Calculated properties

1. ZnMgSr (P4/nmm, #129): r2SCAN+SOC formation energy per atom -0.17 eV/atom
2. AlGa3Sb3P (R3m): DFT-HSE06 me* 0.16 m_e
3. rock-salt EuS (Fm-3m): DFT (LDA) bulk modulus 68 GPa [experiment: bulk modulus 60 GPa]
4. C15H17NO3 (P21, #4): r2SCAN+rVV10 mh* along b 26 m_e, hole mass along an axis tilted 16° from [101] 33 m_e
5. Cu2MgSiSe4 (Pmn21, #31), substitutional bismuth on the silicon site (Bi(Si)), sublattice concentration 1/4: DFT (LDA) (remark: doubtful: it includes the strain energy of another functional's geometry) ΔE_sub 1.79 eV
6. Pt3CoO6 (Cmmm, #65): r2SCAN+U shear modulus G 81.4 GPa, Young's modulus 217 GPa, Poisson's ratio ν 0.34, theoretical density 11 g cm⁻³, bulk modulus 221 GPa, universal anisotropy index A^U 1.1
7. Sc4Ti2MgZnN2 (I4/mmm): r2SCAN+rVV10 atomic volume 16.2 Å³/atom
8. CoCsCl3 (P63/mmc, #194): r2SCAN+U+rVV10 (remark: without LO-TO splitting) highest Γ-point phonon frequency 276 1/cm
9. PtZrSSe3 (P3m1, #156), +1.5% equibiaxial strain in (0001): SCAN+rVV10 atomic volume 23.3 Å³/atom
10. Zn4CoSc5 (P4/mmm, #123): DFT-r2SCAN 3d-projected local density of states at the Fermi level per eV per scandium atom 0.92, 3d-projected local density of states at the Fermi level per eV per cobalt atom 0.18, 3d-projected local density of states at the Fermi level per eV per zinc atom 0.018
11. Al4P2AsSb (I-42m, #121): DFT-PBEsol lowest optical-branch frequency at the BZ center (negative for an imaginary mode) 99.69 1/cm
12. (011) Ba3As14 surface (P21/c, #14), As termination above half a layer of As, Ba, As, As and 2 As, from the bulk band edges: r2SCAN+rVV10 E_vac − E_CBM 3.49 eV
13. Ba2PdAgAl6 (R-3m): DFT-r2SCAN real part of the dielectric constant at a wavelength of 633 nm 2.0, imaginary part of the dielectric constant at a wavelength of 633 nm 24
14. Mn4MgCuO8 (P1, #1): r2SCAN+U energy above hull (E_hull) 42 meV atom⁻¹, theoretical density 4.78 g cm⁻³
15. Ru3Nb2Si2 (R3m, #160): r2SCAN with spin–orbit coupling (remark: The undoped crystal's own electrons and holes change the coefficient by 10 μV/K or more up to 10¹⁸ per cm³ at 300 K, up to 10²⁰ at 600 K and up to 10²⁰ at 900 K, and the second set's often at heavier doping and lower temperature too. Those values, of which some even have their sign reversed, hang on the gap, and on giving electrons and holes the same relaxation time. HSE06 gives these bands a gap of 0.65 eV) intrinsic Seebeck coefficient at 300 K with DOS scattering -310 uV/K, intrinsic Seebeck coefficient at 600 K with DOS scattering -220 uV/K, intrinsic Seebeck coefficient at 900 K with DOS scattering -178 uV/K
16. (100) Nb8SrO14 surface (Pbam, #55), 3 O (out of 4 O) termination above O (out of 4 O), 4 Nb, SrO6, 4 Nb, 4 O and 4 O, from the bulk band edges: DFT-HSE06 E_vac − E_CBM 5.32 eV